Calculated properties

crystal; system; method; remark; result
a-Si–O (33.3 at.% Si and 66.7 at.% O); Fe replacing Si (Fe_Si), averaged over sites; HSE06; "this method missed its lab check; a learned potential made the glass; HSE06 spreads holes too much in silica; often inside a band"; "ε_vert(0→+1) − E_VBM -0.37 eV; 0 → +1 charge transition level below the conduction band bottom, atoms fixed in the relaxed structure of charge state 0 7.87 eV; ε_vert(-1→-2) − E_VBM 8.29 eV; -1 → -2 charge transition level below the conduction band bottom, atoms fixed in the relaxed structure of charge state -1 -0.80 eV"
a-Zr–O (33.3 at.% Zr and 66.7 at.% O); Ag replacing Zr (Ag_Zr), averaged over sites; HSE06; "this method missed its lab check; a learned potential made the glass"; "ε_vert(0→-1) − E_VBM 2.31 eV; 0 → -1 charge transition level below the conduction band bottom, atoms fixed in the relaxed structure of charge state 0 2.90 eV; ε_vert(-1→-2) − E_VBM 3.25 eV; -1 → -2 charge transition level below the conduction band bottom, atoms fixed in the relaxed structure of charge state -1 1.96 eV; ε_vert(-2→-1) − E_VBM 0.72 eV; -2 → -1 charge transition level below the conduction band bottom, atoms fixed in the relaxed structure of charge state -2 4.49 eV"
a-Hf–O (33.3 at.% Hf and 66.7 at.% O); S replacing O (S_O), averaged over sites; HSE06; "this method missed its lab check; a learned potential made the glass; only 2 of 6 sites gave a value"; "ε_vert(+2→+1) − E_VBM 5.22 eV; +2 → +1 charge transition level below the conduction band bottom, atoms fixed in the relaxed structure of charge state +2 0.35 eV"
a-Al–O (40 at.% Al and 60 at.% O); Au interstitial (Au_i), averaged over sites; HSE06; "this method missed its lab check; a learned potential made the glass"; "ε_vert(0→-1) − E_VBM 4.48 eV; 0 → -1 charge transition level below the conduction band bottom, atoms fixed in the relaxed structure of charge state 0 0.98 eV; ε_vert(-1→0) − E_VBM 1.83 eV; -1 → 0 charge transition level below the conduction band bottom, atoms fixed in the relaxed structure of charge state -1 3.64 eV"
a-Hf–Si–O (16.7 at.% Hf, 16.7 at.% Si and 66.7 at.% O); Fe interstitial (Fe_i), averaged over sites; HSE06; "this method missed its lab check; a learned potential made the glass"; "ε_vert(0→+1) − E_VBM 3.10 eV; 0 → +1 charge transition level below the conduction band bottom, atoms fixed in the relaxed structure of charge state 0 2.84 eV"